Q: What does r2SCAN meta-GGA give for Ti4SnC2Te (P-6m2)?
A: The energy above hull is 82 meV/atom, the cohesive energy is 5.73 eV/atom, the states at Fermi level is 0.47 per eV per atom, the unenhanced Sommerfeld coefficient is 8.80 mJ/(mol K²), the density is 6.37 g/cm³ and the formation energy with spin-orbit coupling is -0.791 eV/atom.